First-principles data

Q: What does r2SCAN+rVV10 give for monoclinic Cs6Au2I2Cl in C2/m, #12?
A: The total spin moment (SOC included) is 0.99 μB per formula unit.

Q: What does r2SCAN give for orthorhombic LiMg3Zn in Cmcm, #63?
A: The average Bader volume of Li is 3.9 Å3, the average Bader volume of Mg is 12.8 Å3 and the average Bader volume of Zn is 49.5 Å3.

Task: estimate the r2SCAN result for Ru4AgGa5 in P4/mmm.
Answer: occupation n_4d per Ru atom 7.5, centroid of the occupied Ru 4d PDOS (E_F = 0) -2.13 eV, occupation n_4d per Ag atom 9.7, centroid of the occupied Ag 4d PDOS (E_F = 0) -5.80 eV, occupation n_4s per Ga atom 1.0 and centroid of the occupied Ga 4s PDOS (E_F = 0) -7.53 eV

Q: What does r2SCAN give for tetragonal LaRuGe3 in I4mm, #107?
A: The calculated band-gap energy is 0.0 eV.

Q: What does HSE06 give for the (001) surface plane of triclinic Zn2V2O7 in P-1, #2 (terminated by O over O and Zn, from the bulk band edges)?
A: The surface electron affinity (EA) is 4.5 eV.

Q: What does r2SCAN+rVV10 give for Fm-3m YSe(100) on I4/mmm Ba3In2O6(001)?
A: The minimum interfacial distance is 2.12 angstrom and the interface dipole is 0.26 eV.

Q: What does HSE06 give for a missing S atom in orthorhombic Cs3AsS4 in Pnma, #62 (Wyckoff site 4c, atomic coordinates 0.21, 0.25, 0.75) (remark: further charges may be stable; From another starting structure this defect rearranged the whole cell, so a lower form exists, its energies are upper limits, and its levels may be wrong)?
A: The double donor level (+2/+1) above E_v is 0.26 eV, the double donor level (+2/+1) below E_c is 3.21 eV, the donor level (+1/0) above E_v is 1.01 eV and the donor level (+1/0) below E_c is 2.46 eV.

Q: What does r2SCAN give for tetragonal Ca2Rh5GaGe2 in P4/mbm, #127?
A: The ΔE_f is -0.7 eV atom⁻¹.

Task: estimate the HSE06+SOC result for holes in PtP2S6 in C2.
Answer: thermoelectric power at 600 K and a carrier density of 1e+18 cm⁻³ 677 uV/K, thermoelectric power at 600 K and a carrier density of 1e+19 cm⁻³ 480 uV/K, thermoelectric power at 600 K and a carrier density of 1e+20 cm⁻³ 289 uV/K and thermoelectric power at 600 K and a carrier density of 1e+21 cm⁻³ 135 uV/K

Task: estimate the r2SCAN+rVV10 result for 2L-Nb2GeTe4 (remark: this method failed a lab check: work of separation).
Answer: separation energy per unit area 0.315 J m-2

Task: estimate the PET-MAD-S 1.6 (machine-learned potential) result for rhombohedral Cd3HgZn3S7 in R3m, #160.
Answer: bulk modulus K 63 GPa

Task: estimate the r2SCAN result for triclinic BaAsF5 in P-1, #2.
Answer: root-mean-square displacement of Ba along one axis at 0 K 0.040 angstrom, root-mean-square displacement of As along one axis at 0 K 0.044 angstrom and root-mean-square displacement of F along one axis at 0 K 0.072 angstrom